Computed values

BeSe4Zn3 in I-42m, tetragonal, at 600 K by r2SCAN → lattice component of thermal conductivity (κ_l) 6.8 W/(m K), lattice contribution to thermal conductivity in the isotopically pure limit 6.9 W/(m K), lattice thermal conductivity at a grain size of 100 nm 3.8 W/(m K), lattice heat diffusivity 3.5 mm²/s, volumetric heat capacity at constant volume 1.91 MJ/(m³ K), heat-capacity-weighted relative anharmonic linewidth (% of phonon frequency) 2.0
AlPd2 in Pnma, orthorhombic, at 300 K by r2SCAN (remark: metallic, and in good metals electrons carry most of the heat; the lattice part leaves out scattering by electrons, so may be too high) → lattice component of thermal conductivity (κ_l) 3.5 W/(m K), lattice contribution to thermal conductivity in the isotopically pure limit 3.5 W/(m K), lattice thermal conductivity at a grain size of 100 nm 2.7 W/(m K), lattice heat diffusivity 1.3 mm²/s, volumetric heat capacity at constant volume 2.69 MJ/(m³ K), heat-capacity-weighted relative anharmonic linewidth (% of phonon frequency) 2.1
I3NaO8 in P-4, tetragonal, at 300 K by r2SCAN → lattice component of thermal conductivity (κ_l) 0.86 W/(m K), lattice contribution to thermal conductivity in the isotopically pure limit 0.87 W/(m K), lattice thermal conductivity at a grain size of 100 nm 0.80 W/(m K), lattice heat diffusivity 0.42 mm²/s, volumetric heat capacity at constant volume 2.04 MJ/(m³ K), heat-capacity-weighted relative anharmonic linewidth (% of phonon frequency) 4.5
Cd2P3SbSn2 in C2, monoclinic, at 300 K by r²SCAN+rVV10 → lattice thermal conductivity κ_L in the a direction 8.3 W/(m K), κ_L along b 7.6 W/(m K), lattice thermal conductivity along [001] 9.1 W/(m K)
FeGa3La4O12 in P-1, triclinic, at 600 K by r²SCAN+U → lattice thermal conductivity κ_L in the a direction 2.8 W/(m K), κ_L along b 2.5 W/(m K), lattice thermal conductivity along [001] 2.4 W/(m K)
monoclinic double perovskite HoNbO6Sr2, at 300 K by r2SCAN → lattice component of thermal conductivity (κ_l) 2.8 W/(m K), lattice contribution to thermal conductivity in the isotopically pure limit 2.8 W/(m K), lattice thermal conductivity at a grain size of 100 nm 2.2 W/(m K), lattice heat diffusivity 1.2 mm²/s, volumetric heat capacity at constant volume 2.43 MJ/(m³ K), heat-capacity-weighted relative anharmonic linewidth (% of phonon frequency) 3.4
KGeON in Pca21, at 600 K by r2SCAN → lattice thermal conductivity κ_L in the a direction 2.3 W/(m K), κ_L along b 1.1 W/(m K), lattice thermal conductivity along [001] 3.2 W/(m K)
CaMg2SbN in P4/mmm, at 600 K by r2SCAN → lattice component of thermal conductivity (κ_l) 2.6 W/(m K), lattice contribution to thermal conductivity in the isotopically pure limit 2.6 W/(m K), lattice thermal conductivity at a grain size of 100 nm 2.2 W/(m K), lattice heat diffusivity 1.2 mm²/s, volumetric heat capacity at constant volume 2.16 MJ/(m³ K), heat-capacity-weighted relative anharmonic linewidth (% of phonon frequency) 6.3
AsGaS3Se in P1, triclinic, at 600 K by r²SCAN+rVV10 → lattice component of thermal conductivity (κ_l) 1.9 W/(m K), lattice contribution to thermal conductivity in the isotopically pure limit 1.9 W/(m K), lattice thermal conductivity at a grain size of 100 nm 1.5 W/(m K), lattice heat diffusivity 1.1 mm²/s, volumetric heat capacity at constant volume 1.67 MJ/(m³ K), heat-capacity-weighted relative anharmonic linewidth (% of phonon frequency) 3.0
YMnAlS4 in Imma, at 600 K by r2SCAN → lattice component of thermal conductivity (κ_l) 1.9 W/(m K), lattice contribution to thermal conductivity in the isotopically pure limit 1.9 W/(m K), lattice thermal conductivity at a grain size of 100 nm 1.4 W/(m K), lattice heat diffusivity 1.0 mm²/s, volumetric heat capacity at constant volume 1.89 MJ/(m³ K), heat-capacity-weighted relative anharmonic linewidth (% of phonon frequency) 6.9
AlS5Sr2Y in Cmc21, orthorhombic, at 600 K by r2SCAN → lattice thermal conductivity κ_L in the a direction 2.1 W/(m K), κ_L along b 0.73 W/(m K), lattice thermal conductivity along [001] 0.88 W/(m K)
β-GaS, at 600 K by r²SCAN+rVV10 → lattice component of thermal conductivity (κ_l) 12 W/(m K), lattice contribution to thermal conductivity in the isotopically pure limit 12 W/(m K), lattice thermal conductivity at a grain size of 100 nm 7.1 W/(m K), lattice heat diffusivity 6.2 mm²/s, volumetric heat capacity at constant volume 1.87 MJ/(m³ K), heat-capacity-weighted relative anharmonic linewidth (% of phonon frequency) 1.3
Cu2La2O5 in P42/m, tetragonal, at 300 K by r2SCAN → lattice thermal conductivity κ_L in the a direction 6.5 W/(m K), κ_L along b 6.5 W/(m K), lattice thermal conductivity along [001] 7.1 W/(m K)
InS3Sc in Cmc21, orthorhombic, at 300 K by r²SCAN+rVV10 → lattice thermal conductivity κ_L in the a direction 7.9 W/(m K), κ_L along b 1.4 W/(m K), lattice thermal conductivity along [001] 6.0 W/(m K)
LaMn2NSi in Cmcm, orthorhombic, at 600 K by r2SCAN → lattice thermal conductivity κ_L in the a direction 5.1 W/(m K), κ_L along b 4.6 W/(m K), lattice thermal conductivity along [001] 5.2 W/(m K)
KNaGdTaO5 in P4/nmm, at 300 K by r2SCAN → lattice thermal conductivity κ_L in the a direction 2.9 W/(m K), κ_L along b 2.9 W/(m K), lattice thermal conductivity along [001] 1.8 W/(m K)
ε-In2S3, at 300 K by r2SCAN → lattice component of thermal conductivity (κ_l) 3.8 W/(m K), lattice contribution to thermal conductivity in the isotopically pure limit 3.8 W/(m K), lattice thermal conductivity at a grain size of 100 nm 2.3 W/(m K), lattice heat diffusivity 2.2 mm²/s, volumetric heat capacity at constant volume 1.71 MJ/(m³ K), heat-capacity-weighted relative anharmonic linewidth (% of phonon frequency) 3.0
AlIn2Sb3 in I-4m2, tetragonal, at 300 K by r²SCAN+rVV10 → lattice component of thermal conductivity (κ_l) 12 W/(m K), lattice contribution to thermal conductivity in the isotopically pure limit 12 W/(m K), lattice thermal conductivity at a grain size of 100 nm 4.4 W/(m K), lattice heat diffusivity 9.6 mm²/s, volumetric heat capacity at constant volume 1.20 MJ/(m³ K), heat-capacity-weighted relative anharmonic linewidth (% of phonon frequency) 0.77
aluminium cyclohexaphosphate (AlO9P3), at 600 K by r2SCAN → lattice thermal conductivity κ_L in the a direction 1.7 W/(m K), κ_L along b 1.9 W/(m K), lattice thermal conductivity along [001] 2.3 W/(m K)
BeSb2Sn in I-42d, tetragonal, at 600 K by r²SCAN+rVV10 → lattice thermal conductivity κ_L in the a direction 9.3 W/(m K), κ_L along b 9.3 W/(m K), lattice thermal conductivity along [001] 8.2 W/(m K)
I10OsTb6 in P-1, triclinic, at 600 K by r²SCAN+rVV10 → lattice thermal conductivity κ_L in the a direction 0.47 W/(m K), κ_L along b 0.39 W/(m K), lattice thermal conductivity along [001] 0.38 W/(m K)
MnO6TaW in P42nm, tetragonal, at 300 K by r²SCAN+U → lattice component of thermal conductivity (κ_l) 6.4 W/(m K), lattice contribution to thermal conductivity in the isotopically pure limit 6.5 W/(m K), lattice thermal conductivity at a grain size of 100 nm 4.4 W/(m K), lattice heat diffusivity 2.4 mm²/s, volumetric heat capacity at constant volume 2.72 MJ/(m³ K), heat-capacity-weighted relative anharmonic linewidth (% of phonon frequency) 2.5
Ru2HfSi in Fm-3m, at 600 K by r2SCAN → lattice component of thermal conductivity (κ_l) 8.0 W/(m K), lattice contribution to thermal conductivity in the isotopically pure limit 8.5 W/(m K), lattice thermal conductivity at a grain size of 100 nm 6.3 W/(m K), lattice heat diffusivity 2.9 mm²/s, volumetric heat capacity at constant volume 2.79 MJ/(m³ K), heat-capacity-weighted relative anharmonic linewidth (% of phonon frequency) 1.3
AlCa2O6Pt in P21/c, monoclinic, at 300 K by r2SCAN (remark: metallic, and in good metals electrons carry most of the heat; the lattice part leaves out scattering by electrons, so may be too high) → lattice component of thermal conductivity (κ_l) 8.2 W/(m K), lattice contribution to thermal conductivity in the isotopically pure limit 8.2 W/(m K), lattice thermal conductivity at a grain size of 100 nm 5.2 W/(m K), lattice heat diffusivity 2.8 mm²/s, volumetric heat capacity at constant volume 2.94 MJ/(m³ K), heat-capacity-weighted relative anharmonic linewidth (% of phonon frequency) 1.5
Zn2TeSe in P-4m2, at 300 K by r²SCAN+rVV10 → lattice component of thermal conductivity (κ_l) 13 W/(m K), lattice contribution to thermal conductivity in the isotopically pure limit 14 W/(m K), lattice thermal conductivity at a grain size of 100 nm 6.1 W/(m K), lattice heat diffusivity 8.3 mm²/s, volumetric heat capacity at constant volume 1.57 MJ/(m³ K), heat-capacity-weighted relative anharmonic linewidth (% of phonon frequency) 1.1
Pr2Be2GeO7 in P-421m, at 300 K by r2SCAN → lattice thermal conductivity κ_L in the a direction 7.7 W/(m K), κ_L along b 7.7 W/(m K), lattice thermal conductivity along [001] 8.6 W/(m K)
Sr3AcMn2O8 in Amm2, at 600 K by r²SCAN+U (remark: metallic, and in good metals electrons carry most of the heat; the lattice part leaves out scattering by electrons, so may be too high) → lattice thermal conductivity κ_L in the a direction 2.6 W/(m K), κ_L along b 2.6 W/(m K), lattice thermal conductivity along [001] 2.1 W/(m K)
Co2O5P in C2/c, monoclinic, at 600 K by r²SCAN+U → lattice thermal conductivity κ_L in the a direction 4.0 W/(m K), κ_L along b 3.7 W/(m K), lattice thermal conductivity along [001] 3.2 W/(m K)
Ba3IrLaO6 in R-3c, rhombohedral, at 600 K by r2SCAN → lattice component of thermal conductivity (κ_l) 2.2 W/(m K), lattice contribution to thermal conductivity in the isotopically pure limit 2.2 W/(m K), lattice thermal conductivity at a grain size of 100 nm 1.9 W/(m K), lattice heat diffusivity 0.93 mm²/s, volumetric heat capacity at constant volume 2.37 MJ/(m³ K), heat-capacity-weighted relative anharmonic linewidth (% of phonon frequency) 4.7
MnS3Zn2 in Cc, monoclinic, at 300 K by r2SCAN → lattice thermal conductivity κ_L in the a direction 23 W/(m K), κ_L along b 21 W/(m K), lattice thermal conductivity along [001] 22 W/(m K)
La2Se3 in Pnma, at 300 K by r²SCAN+rVV10 → lattice component of thermal conductivity (κ_l) 2.4 W/(m K), lattice contribution to thermal conductivity in the isotopically pure limit 2.5 W/(m K), lattice thermal conductivity at a grain size of 100 nm 1.9 W/(m K), lattice heat diffusivity 1.7 mm²/s, volumetric heat capacity at constant volume 1.43 MJ/(m³ K), heat-capacity-weighted relative anharmonic linewidth (% of phonon frequency) 1.1
BiInS in C2/m, monoclinic, at 600 K by r²SCAN+rVV10 → lattice thermal conductivity κ_L in the a direction 0.66 W/(m K), κ_L along b 2.8 W/(m K), lattice thermal conductivity along [001] 0.94 W/(m K)